Calculated properties

Formula & Symmetry & Method & Result \\
\hline
Au₃PtSc₄ & #25 & r2SCAN & interband contribution to ε2 at 3 eV 8.9; interband contribution to ε2 at 5 eV 8.6 \\
Gd₂In & #194 & r2SCAN & interband contribution to ε2 at 0.5 eV 25; interband contribution to ε2 at 0.75 eV 22; interband contribution to ε2 at 1 eV 29; interband contribution to ε2 at 1.25 eV 24; interband contribution to ε2 at 1.5 eV 19; interband contribution to ε2 at 2 eV 15 \\
DyMn₂Si₂ & #139 & r2SCAN & interband contribution to ε2 at 3 eV 13; interband contribution to ε2 at 5 eV 8.0 \\
Rh9IrZn2 & P4/mmm & r2SCAN & interband contribution to ε2 at 3 eV 16; interband contribution to ε2 at 5 eV 5.4 \\
AlB₄Nb & #191 & r2SCAN & interband contribution to ε2 at 3 eV 21; interband contribution to ε2 at 5 eV 10 \\
B₂Mn₂Si & #65 & r2SCAN & interband contribution to ε2 at 0.5 eV 66; interband contribution to ε2 at 0.75 eV 52; interband contribution to ε2 at 1 eV 32; interband contribution to ε2 at 1.25 eV 25; interband contribution to ε2 at 1.5 eV 24; interband contribution to ε2 at 2 eV 20 \\
Zr4GeN2 & Cmcm & r2SCAN & interband contribution to ε2 at 3 eV 11; interband contribution to ε2 at 5 eV 7.9 \\
Sr2Ir2In & C2/c & r2SCAN & interband contribution to ε2 at 3 eV 11; interband contribution to ε2 at 5 eV 4.4 \\